- Mn₃Cr(PO₄)₆ in R3, no. 146: r2SCAN+U elastic constant C11 158 GPa, elastic constant C12 24.6 GPa, elastic constant C13 49.9 GPa, elastic constant C33 113 GPa, elastic constant C44 57.1 GPa, elastic constant C14 -5.6 GPa